Compound; Symmetry; System; Functional; Result
Y6MgRu5; Immm; -; r2SCAN meta-GGA; "electric field gradient Vzz at Mg 0.53 ×10²¹ V/m²; EFG asymmetry parameter η at the Mg site 0.22; Mg quadrupolar coupling constant CQ (absolute value) 2.57 MHz; highest ν_NQR(Mg) 0.763 MHz"
plumbic chloride (PbCl₄); I4̄2m, tetragonal; at 3 GPa; HSE06+BSE; "Eb^exc of the direct-exciton ground state 0.782 eV; lowest optically allowed excitonic transition energy 2.118 eV"